Simulation summary

With r²SCAN+rVV10, we obtain for NbPSe (No. 71) a cell volume V of 209.6 Å³, a number of atoms in the cell of 12 and a volume per atom of 17.47 Å³. With r²SCAN+D3(BJ), we obtain for fluorite magnesium fluoride (No. 225) a volume of the conventional unit cell of 117.2 Å³, a number of atoms in the cell of 12 and a volume per atom of 9.769 Å³. Calculations on Zn5N3 (No. 164) with DFT (r2SCAN) yield a cell volume V of 1053 Å³, a number of atoms in the cell of 80 and a volume per atom of 13.16 Å³. With r²SCAN+U+rVV10, we obtain for Tl2WOF5 (I4mm) a cell volume V (18 atoms) of 315.2 Å³. Calculations on TaWCN (Pmm2) with DFT-PBEsol yield a conventional cell volume (Z = 1) of 41.99 Å³ and a volume per atom of 10.50 Å³. Calculations on Na8AgAuBr6 (No. 71) with hybrid DFT (HSE06) yield a cell volume V (Z = 2) of 885.1 Å³. Calculations on CaTa2Sb2O11 (No. 8) with DFT (r2SCAN) yield a unit cell volume of 479.2 Å³, a number of formula units Z of 2 and a volume per atom of 14.98 Å³. With DFT (r2SCAN), we obtain for CaMo2O4 (No. 119) a unit cell volume of 326.5 Å³ and a number of formula units Z of 4.